First-principles data

We ran PBE+U on trigonal Gd<sub>6</sub>CdSi<sub>2</sub>Te<sub>14</sub> (P3, No. 143) and found that its net magnetic moment is 0.00 μB per formula unit.
When orthorhombic La<sub>2</sub>Fe<sub>4</sub>RhB<sub>4</sub> (Fmmm, No. 69) is calculated with LDA (remark: another spin order may be lower), the M<sub>tot</sub> per f.u. is 2.41 Bohr magnetons.
We ran HSE12s on orthorhombic USSe (Pnma, No. 62) and found that its magnetic moment is 2.00 μB per formula unit.
When orthorhombic Nd<sub>3</sub>Ni<sub>2</sub>Sn<sub>7</sub> (Cmmm, No. 65) is calculated with r2SCAN (remark: 4f moments left out), the magnetic moment is 0.00 μB per formula unit.